We ran optPBE-vdW on Pt3S3Se2Te (P3m1) (remark: doubtful: it includes the strain energy of another functional's geometry) and found that its formation energy is 0.04 eV per atom. When cubic Hf-Zr-Fe-Ru compound HfZrFeRu (F-43m, cubic) is calculated with r2SCAN, the formation energy is -0.41 eV per atom. We ran r2SCAN+SOC on n-type conduction in hexagonal lanthanum tribromide (remark: The electrons are so heavy that they may hop rather than move in bands, which the calculation assumes) and found that its highest power factor over relaxation time (300 K) is 1.4 ×10¹⁰ W/(m K² s), its highest power factor over relaxation time (600 K) is 1.2 ×10¹⁰ W/(m K² s) and its highest power factor over relaxation time (900 K) is 0.96 ×10¹⁰ W/(m K² s). We ran r2SCAN on the (001) surface of Mn3FeCo4 (P4/mmm) and found that its surface energy is 2.40 J/m². We ran r2SCAN on tetragonal La-Pd-Zn compound LaPd2Zn9 (I4_1/amd, tetragonal) and found that its formation energy is -0.42 eV per atom. When cubic Ti-Cr-Mn compound TiCr2Mn (F-43m, cubic) is calculated with r2SCAN+SOC, the spin magnetisation is 0.18 T. When tetragonal Pd-Ag-Sn compound Pd5Ag2Sn (I4/mmm, tetragonal) is calculated with r2SCAN, the field gradient Vzz (Ag) is -0.07 ×10²¹ V/m², the field gradient's asymmetry (Ag) is 0.00, the field gradient Vzz (Sn) is -4.20 ×10²¹ V/m² and the field gradient's asymmetry (Sn) is 0.00. We ran r2SCAN on BaRhIrAs2 (I-4m2) and found that its elastic constant (C11) is 183 GPa, its elastic constant (C12) is 76.7 GPa, its elastic constant (C13) is 56.2 GPa, its elastic constant (C33) is 109 GPa, its elastic constant (C44) is 33.9 GPa and its elastic constant (C66) is 83.6 GPa.